Computed values

formula	space group	system	method	remark	result
Ti6Co5Cu	Immm	(001) surface, 12.5 Å film	PBEsol	-	DOS within ~0.2 eV of E_F 0.932 states/eV per atom; spin polarization around the Fermi energy 12.54 %; highest spin magnetic moment among all atomic sites 0.457 Bohr magnetons
tetragonal La2Pd2Te (lanthanum palladium telluride)	P4/mbm	(100)-oriented surface, 3.9 Å film	mBEEF	-	DOS within ~0.2 eV of E_F 0.317 states/eV per atom
monoclinic GaAl3N3As	Pm	-	PBEsol	-	DOS within ~0.2 eV of E_F 0.103 states/eV per atom; Voigt–Reuss–Hill shear modulus 66.98 GPa; modulus of elasticity (Hill average) 172.2 GPa; Hill-averaged Poisson ratio 0.285; estimated Vickers hardness (empirical correlation) 10.12 GPa; longitudinal sound speed in the polycrystalline material 7.281 km s⁻¹
hexagonal LaPdPb intermetallic	P-62m	(10-10)-oriented surface, 13.4 Å film	r2SCAN	-	DOS within ~0.2 eV of E_F 0.516 states/eV per atom
Z-phase TaCrN	-	-	PBEsol	-	DOS within ~0.2 eV of E_F 0.363 states/eV per atom; Voigt–Reuss–Hill shear modulus 186.4 GPa; modulus of elasticity (Hill average) 469.5 GPa; stiffness matrix element C11 615.9 GPa; stiffness matrix element C12 271.3 GPa; stiffness matrix element C13 154.6 GPa
TaSe2 (tantalum selenide)	-	atomically thin sheet, two layers, parallel, Se over a deeper Se	HSE06+D3(BJ)	-	DOS within ~0.2 eV of E_F 0.469 states/eV per atom
monoclinic Cr6CSe2	C2/m	-	r2SCAN	-	DOS within ~0.2 eV of E_F 0.777 states/eV per atom
cubic MnFe2Ga intermetallic	Fm-3m	-	vdW-DF-cx	not the ground state	DOS within ~0.2 eV of E_F 0.428 states/eV per atom; mean carrier speed at the Fermi energy 1.650 10⁵ m/s; spin polarization around the Fermi energy 75.11 %; highest spin magnetic moment among all atomic sites 2.316 Bohr magnetons